formula, space group, method, remark, total magnetic moment [μB/formula unit]
Bi6As10O23, P1, r2SCAN+rVV10, -, 0.00
Bi6FeP2O14F2, No. 15, r2SCAN+U, -, 0.00
B1 AmP, -, HLE17, -, 6.00
Si3P2S6, No. 217, r2SCANh, -, 0.00
VOs3, No. 194, DFT (PBE), -, 0.00
CoNi, No. 221, WC, -, 2.29
LuIrH3, Pm-3m, r2SCAN meta-GGA, -, 0.00
CoAg3, No. 166, TPSS, another spin order may be lower, 1.83
SnVS2Se2, No. 164, PBE+D3(BJ), another spin order may be lower, 1.02
TaVS4, No. 12, vdW-DF2, another spin order may be lower, 1.68
YbAgSn, P-6m2, r2SCAN meta-GGA, -, 0.00
Tl2HfSeS2, No. 11, r2SCAN+rVV10, -, 0.00
scheelite-type ErVO4, -, PBEsol+SOC, other calculations of this phase find no net moment, 2.86
BaYCuCoO5, P4mm, r2SCAN meta-GGA, -, 0.00
Fe6InSb, No. 123, DFT (PBEsol), another spin order may be lower, 13.24
CuCl3, No. 12, rVV10, not the ground state, 1.99
MnSn2, I4/mcm, revPBE+D3, in its own antiferromagnetic order, 0.00
Fe13Ga3, No. 38, r2SCAN meta-GGA, -, 33.8
La3Co2C3, No. 189, r2SCAN meta-GGA, -, 0.00
C15 HfW2, Fd-3m, r2SCAN meta-GGA, -, 0.00
ZrCoGe, No. 62, r2SCAN meta-GGA, -, 0.00
CrCu3Se4, P-43m, optB86b-vdW+SOC, -, 1.00
InRuI6, No. 5, r2SCAN+rVV10, -, 1.00
MgGa2Te4, No. 166, HSE06+D3, -, 0.00
Sr3Ta2O8, No. 6, r2SCAN meta-GGA, -, 0.00
Co3PtNi2, No. 141, SOGGA, another spin order may be lower, 6.83
PbHfF6, No. 174, r2SCAN+rVV10, -, 0.00
GaVO3, No. 2, r2SCAN+U, -, 0.00
CsMoSe2, No. 65, r2SCAN meta-GGA, -, 0.00
TaMnSi, No. 62, r2SCAN meta-GGA, -, 2.06
AgSbVO4, No. 95, PBE+U, -, 0.00
ZrMoZn, No. 166, r2SCAN meta-GGA, -, 0.00